First-principles data

CuRuCa2O6 [No. 146] by HLE16 (remark: another spin order may be lower) → magnetic moment 2.77 μB per formula unit
Au5Cr3 [No. 65] by optB88-vdW (remark: not the ground state) → net magnetic moment 12.61 μB per formula unit
LaGe3N5 [No. 33] by r2SCAN → net moment 0.00 μB/formula unit
Ti4NbCu3 [P4/mmm] by PBEsol (remark: another spin order may be lower) → total spin moment 1.97 μB/formula unit
Bi2Rb3As5 [No. 76] by r2SCAN+rVV10 → total magnetic moment 0.00 μB per formula unit
GaAuDy [No. 62] by PBE (remark: 4f moments left out) → total magnetic moment per formula unit 0.00 μB
BaPdSnBi [Cmcm] by r2SCAN+rVV10 → magnetic moment 0.00 μB/formula unit
Bi2MgScBa [No. 119] by r2SCAN+rVV10 → magnetic moment per formula unit 0.00 μB
Bi2AgSbO6 [No. 146] by r2SCAN+rVV10 → total magnetic moment 0.00 μB/formula unit
MnFeCo6Ga4 [I4/mmm] by BEEF-vdW (remark: another spin order may be lower) → total spin moment 9.46 μB/formula unit
Mg4La3Sb5O21 [No. 1] by r2SCAN → magnetic moment 0.00 μB per formula unit
SiTeS4 [No. 140] by r2SCAN+rVV10 → total magnetization per formula unit 0.00 μB
Ni5Fe4Mn [No. 83] by PBEsol (remark: another spin order may be lower) → total spin moment per formula unit 15.12 μB
AlLaGe [No. 63] by r2SCAN → magnetic moment 0.00 μB per formula unit
Ni5LaP3 [No. 63] by r2SCAN → net moment per formula unit 0.00 μB
MnCo [Pm-3m] by r2SCAN → total spin moment 4.06 μB/formula unit
LuP3O9 [No. 9] by r2SCAN+rVV10 → net moment per formula unit 0.00 μB
TaN2 [No. 140] by r2SCAN → magnetic moment 0.00 μB per formula unit
ScFeRh [Imma] by MS2 (remark: another spin order may be lower) → total spin moment 2.33 μB/formula unit
TmRbS2 [No. 166] by r2SCAN+rVV10 (remark: 4f moments left out) → magnetic moment 0.00 μB per formula unit
FeVSb [No. 194] by BEEF-vdW (remark: doubtful; other calculations of this phase find no net moment) → net magnetic moment 0.82 μB/formula unit
AlFe2 [Fd-3m] by PBEsol (remark: another spin order may be lower) → total spin moment 3.02 μB/formula unit
Ni3O4 [No. 65] by r2SCAN+U → total magnetic moment 0.00 μB per formula unit
TiMoN2 [P63/mmc] by r2SCAN → magnetic moment 0.00 μB/formula unit
Sr2CuS3 [P-6] by PBE (remark: another spin order may be lower) → magnetic moment 0.99 μB/formula unit
FeTe [No. 194] by r2SCAN+rVV10 → total spin moment per formula unit 0.00 μB
MnNiAu [Cmcm] by r2SCAN → magnetic moment per formula unit 0.00 μB
orthorhombic PdTi martensite by r2SCAN0 → net magnetic moment 1.37 μB/formula unit
Au2La5As [No. 55] by r2SCAN+rVV10 → total magnetic moment 0.00 μB per formula unit
Pt2Ca2O7 [No. 227] by r2SCAN → magnetic moment 2.00 μB per formula unit
HfSi6Te8 [No. 148] by r2SCAN+rVV10 → magnetic moment 0.00 μB per formula unit
TcSn15Zr8O47F [No. 1] by r2SCAN (remark: the magnetic order is undecided) → total magnetic moment per formula unit 2.00 μB